Computed values

[rVV10] Hf2SSe3 in Fmm2: lowest zone-center optical phonon frequency (negative if imaginary) = 56.47 cm^-1
[r²SCAN] Zn2GeSiN4 in P21, at 300 K: lattice thermal conductivity (kL) = 48 W/(m·K), monoisotopic lattice thermal conductivity = 50 W/(m·K), lattice thermal conductivity including grain-boundary scattering (100 nm grains) = 11 W/(m·K), lattice thermal diffusivity = 19 mm²/s, volumetric heat capacity at constant volume = 2.57 MJ/(m³ K), heat-capacity-weighted anharmonic linewidth-to-frequency ratio in percent = 0.66
[r²SCAN] Au7In2SnBi2 in C2/m: resistivity–mean free path product along the worst axis = 35.8 ×10⁻¹⁶ Ω m²
[r²SCAN] Nd2SiO4Se in Pbcm: m*_DOS (electrons) = 2.0 m_0, effective DOS Nc (T = 300 K) = 7.3e+19 per cm³, energy separation to the next conduction band = 0.04 eV, effective hole mass = 1.0 m_0, valence-band density-of-states effective mass = 6.0 m_0, effective density of states at the valence band edge at 300 K = 3.7e+20 per cm³
[r²SCAN] In3Ga11 in Immm: resistivity–mean free path product along the worst axis = 14.0 ×10⁻¹⁶ Ω m²
[r²SCAN] IrPt2Sn4 in R-3m: hyperbolic window width = 0.00 eV, interband ε2 averaged over 800–2500 nm = 25
[r²SCAN] MgAg3Sn in Cmcm: volume per atom = 19 Å³/atom
[r2SCAN+rVV10] Ba4PAt3 in Cmmm: absorptive part of the interband relative permittivity at 3 eV = 2.7, absorptive part of the interband relative permittivity at 5 eV = 4.3
[r²SCAN] Cu3In in Pmmn: average Bader volume per Cu atom = 12.9 Å3, average Bader volume per In atom = 16.6 Å3
[r²SCAN] Sn3BiSbSe6 in P312: formation energy from the elements = -0.3 eV/atom
[r2SCAN with HSE06 band edges] SbO2F in Cc, Si on Sb's site: number of unpaired electrons per defect of charge +1 = 0.00, number of unpaired electrons per defect of charge 0 = 1, number of unpaired electrons per defect of charge -1 = 0.00
[r²SCAN] Ca28Ga11 in Imm2: formation energy from the elements = -0.4 eV/atom
[r²SCAN] Zr2Fe2RhIrAl2 in P-4m2: electron occupation of the 5d subshell per iridium atom = 8.0, centroid of the occupied Ir 5d PDOS (E_VBM = 0) = -3.54 eV, electron occupation of the 3p subshell per aluminum atom = 2.3, centroid of the occupied Al 3p PDOS (E_VBM = 0) = -3.40 eV
[rVV10] rhombohedral graphite (C): lowest zone-center optical phonon frequency (negative if imaginary) = 860.2 cm^-1
[r²SCAN] Au4Al in Cmmm: PDOS(EF) of gold 5d orbitals per eV per atom of Au = 0.075, PDOS(EF) of aluminum 3p orbitals per eV per atom of Al = 0.38
[r2SCAN+U] Mg2CrRuO6 in R3: volume per atom = 10 Å³/atom
[SevenNet-l3i5 (machine-learned potential)] BaSrIrO4 in Cmmm: maximum zone-centre phonon frequency ω_max of the modelled cell = 615.3 cm^-1, energy difference ΔE with respect to the Cmcm ordered configuration = -8.007 meV per atom
[r²SCAN] Zr6RhAu in Pm-3 (remark: elastically unstable): elastic constant C11 = 194 GPa, elastic constant C12 = 90.2 GPa, elastic constant C44 = -7.0 GPa
[r2SCAN with HSE06 band edges] Ga2SiS in I-42d, Ga-site vacancy (V_Ga) (remark: further charges may be stable): transition level ε(+/−) measured from the VBM = 0.45 eV, transition level ε(+/−) measured down from the CBM = 1.67 eV, transition level ε(−/2−) measured from the VBM = 1.78 eV, transition level ε(−/2−) measured down from the CBM = 0.33 eV, transition level ε(2−/3−) measured from the VBM = 1.92 eV, transition level ε(2−/3−) measured down from the CBM = 0.19 eV
[r²SCAN] MoCo in R-3m (remark: the magnetic order is undecided): largest site-resolved magnetic moment = 1.95 μB, Js = 0.52 T, absolute spin polarisation at the Fermi level = 4 %, FM stabilisation energy against the most favourable competing order = -6 meV per magnetic atom
[PBEsol] K2CaHfSe4 in P2/m (remark: doubtful): me* = 0.47 m_0
[r²SCAN] YMgSi2 in I41/amd: resistivity–mean free path product along the worst axis = 68.5 ×10⁻¹⁶ Ω m²
[r²SCAN] KReCl6 in F-43m: Curie temperature = 227 K, mean-field ordering temperature = 288 K, Curie–Weiss θ = 288 K, energy width of the spin-wave spectrum = 103 meV
[r2SCAN+rVV10] PbIn6Cl8 in R-3: electron occupation of the 6s subshell per lead atom = 1.9, centroid of the occupied Pb 6s PDOS (E_VBM = 0) = -6.59 eV, electron occupation of the 6p subshell per lead atom = 1.3, electron occupation of the 5s subshell per indium atom = 1.8, centroid of the occupied In 5s PDOS (E_VBM = 0) = -2.22 eV, electron occupation of the 5p subshell per indium atom = 0.9
[MACE-MPA-0 (machine-learned potential)] Zr6PtPd in I4/mmm, (100) surface, 4.7 Å thick layer: γ_surf = 1.4 J m-2
[r2SCAN+rVV10] LaGaSe2 in P21/m: energy above the convex hull = 56 meV per atom, cohesion energy = 4.75 eV/atom, density = 6.18 g/cc
[r²SCAN] Sc2Zn5Al in Amm2: resistivity temperature coefficient α at 300 K = 0.36 % per K, specific electrical resistance at 77 K = 3.4 μΩ·cm, 8 nm wire resistivity at 300 K along the best of three axes = 33 μΩ·cm, current-weighted electron mean free path at 300 K = 7.4 nm, τ_Drude (300 K) = 11 fs, Wiedemann–Franz electronic thermal conductivity at 300 K = 34 W/(m·K)
[r²SCAN] LaAl(BO3)2 in R-3, T/K = 600: a-axis κph within one 100 nm crystallite = 3.2 W/(m·K), lattice contribution to the thermal conductivity along b within one grain of size 100 nm = 3.2 W/(m·K), lattice thermal conductivity κL of an individual 100 nm crystallite along the c axis = 1.7 W/(m·K)
[r2SCAN with HSE06 band edges] Ag3NSeO3 in R3c, C on N's site: number of unpaired electrons per defect of charge +1 = 2, number of unpaired electrons per defect of charge 0 = 1, number of unpaired electrons per defect of charge -1 = 0.00
[HSE06+D3(BJ)] TiMo2Se6 in P3m1: lowest zone-center optical phonon frequency (negative if imaginary) = 29.31 cm^-1
[r2SCAN+rVV10] FrTaCl6 in C2/c: average net Bader charge per Fr atom = 0.91 e, average net Bader charge per Ta atom = 2.62 e, average net Bader charge per Cl atom = -0.59 e
[HSEsol] GaBP2 in P-4m2, -1.6% uniaxial strain parallel to [100]: calculated electronic band gap = 0.9 eV